Computed values

formula  space group  theory  result
Ir₄Ni₅ intermetallic  I4/mmm  r²SCAN+rVV10  volume of the unit cell 218.5 Å³; number of formula units Z 2
SrPd₃Ti₄O₁₂ (strontium palladium titanium oxide)  Im3̄  HSE06  unit cell volume 422.4 Å³; number of formula units Z 2; volume per atom 10.56 Å³
BaCoIn₃ intermetallic  Pm3̄m  AM05  unit cell volume 124.1 Å³; number of formula units Z 1; volume per atom 24.83 Å³
SrPd5  P6/mmm  PET-OMAD-S (machine-learned potential)  volume of the conventional unit cell 108.5 Å³; number of atoms in the cell 6
fluorite-type LaH₂  Fm3̄m  RPBE  cell volume 185.8 Å³; number of formula units Z 4
Pt₂NiAg₃ intermetallic  C2/m  r²SCAN+rVV10  cell volume 180.7 Å³; number of formula units Z 2; volume per atom 15.05 Å³
AlB2-type MgB₂  -  PBE  unit cell volume 28.83 Å³; number of atoms in the cell 3
SrS₂ (strontium sulfide)  P4/mbm  r2SCAN  unit cell volume (6 atoms) 146.0 Å³
Ti₄C₅ (titanium carbide)  I4/m  TM  cell volume 199.7 Å³; number of atoms in the cell 18; volume per atom 11.09 Å³
Ag₇In₃ intermetallic  C2/m  PET-OMat-S (machine-learned potential)  volume of the conventional unit cell 387.6 Å³; number of atoms in the cell 20
CoPt2Al5  I4/mmm  r2SCAN  cell volume (16 atoms) 225.7 Å³
FeRh₃PdAl₅ intermetallic  P4mm  r2SCAN  unit cell volume (10 atoms) 131.3 Å³; volume per atom 13.13 Å³
HgZnS2  Pmc21  r²SCAN+rVV10  cell volume V 177.8 Å³; number of formula units Z 2; volume per atom 22.22 Å³
LiOH  Ama2  PBEsol  cell volume 91.33 Å³; number of formula units Z 4
Zn₂Sn₂AsBi₃  C2  SevenNet-l3i5 (machine-learned potential)  unit cell volume 534.2 Å³; number of formula units Z 2
K₅LiSe₃ (potassium lithium selenide)  P6̄2m  revPBE+D3(BJ)  conventional cell volume 301.3 Å³; number of atoms in the cell 9
Sc₅OsPd₄ intermetallic  P4/mmm  r2SCAN  unit cell volume (10 atoms) 175.5 Å³; volume per atom 17.55 Å³
VS₂ (vanadium sulfide)  P3̄m1  r²SCAN+rVV10  volume of the conventional unit cell (Z = 1) 51.26 Å³
Hg₃SeTe₂  C222₁  WC  cell volume 805.4 Å³; number of atoms in the cell 24
GaAl₂Sb₃ (gallium aluminum antimonide)  P3m1  MACE-MPA-0+D3(BJ) (machine-learned potential)  unit cell volume 173.1 Å³; number of formula units Z 1
BaSrZr₂O₆ (barium strontium zirconium oxide)  Fm3̄m  SevenNet-l3i5 (machine-learned potential)  unit-cell volume 604.1 Å³; number of formula units Z 4; volume per atom 15.10 Å³
Ti2TaNbN4  I4/mmm  BLYP  volume of the conventional unit cell (16 atoms) 170.8 Å³
LaAlGa2O6  R-3  SevenNet-0 (machine-learned potential)  unit-cell volume (hexagonal axes) 382.3 Å³; number of atoms in the cell 30; volume per atom 12.74 Å³
Mg₄Ra₂Se₃S₃  C2  PBEsol  unit-cell volume 597.1 Å³; number of formula units Z 2